Computed values

PBEsol predicts that Ba$_4$Tl$_3$InSb$_4$ [Cm, monoclinic] has a unit cell volume of 886.6 Å³, a number of formula units Z of 2 and a volume per atom of 36.94 Å³.
PBEsol predicts that LaPd3B [Pm-3m] has a unit cell volume of 82.17 Å³ and a number of formula units Z of 1.
SevenNet-l3i5 (machine-learned potential) predicts that VPd [P2/m, monoclinic] has a volume of the unit cell (Z = 1) of 28.30 Å³.
r²SCAN predicts that MnCoGe [I4mm] (remark: doubtful: it relaxed to a cell whose proportions differ from the given one's by over 8%) has a unit cell volume (Z = 2) of 79.10 Å³.
r2SCAN+SOC gives FrLiCdTeSe [C222$_1$, orthorhombic] a cell volume V (20 atoms) of 651.7 Å³.
r²SCAN predicts that LiMnPdGe [F$\bar{4}$3m, cubic] has a unit cell volume of 227.7 Å³, a number of atoms in the cell of 16 and a volume per atom of 14.23 Å³.
LDA predicts that Ba$_3$La [P$\bar{6}$m2, hexagonal] has a unit cell volume of 182.7 Å³ and a number of formula units Z of 1.
LDA gives Ag$_2$WS$_4$ [I$\bar{4}$2m, tetragonal] a unit cell volume (14 atoms) of 303.3 Å³.
OFR2 predicts that ZnPd2Ag [Fm-3m] has a volume of the unit cell of 236.1 Å³, a number of formula units Z of 4 and a volume per atom of 14.76 Å³.
r2SCAN+rVV10 gives Lu$_4$GeSe$_3$ [I4/mmm, tetragonal] a unit cell volume (16 atoms) of 356.0 Å³ and a volume per atom of 22.25 Å³.
r2SCAN+U gives NiFeVO$_4$ [Cm, monoclinic] a conventional cell volume of 292.9 Å³ and a number of formula units Z of 4.
PET-OMat-S (machine-learned potential) gives Al$_5$AsSb$_4$ [R3m, rhombohedral] a unit cell volume (hexagonal axes) of 865.5 Å³, a number of formula units Z of 3 and a volume per atom of 28.85 Å³.
r²SCAN predicts that vacancy-ordered double perovskite Cs2PtCl6 [Fm-3m] has a unit cell volume (Z = 4) of 1097 Å³ and a volume per atom of 30.49 Å³.
PBEsol gives Ba$_4$HfSnTi$_2$O$_{12}$ [Amm2, orthorhombic] a unit-cell volume of 542.1 Å³ and a number of atoms in the cell of 40.
r2SCAN+rVV10 predicts that Ti$_4$IrNi$_3$ [R$\bar{3}$m, rhombohedral] has a unit cell volume (hexagonal axes, Z = 3) of 326.9 Å³.
PBEsol predicts that anti-CdCl2-type Cs2O [R-3m] has a unit cell volume (hexagonal axes, Z = 3) of 304.3 Å³ and a volume per atom of 33.81 Å³.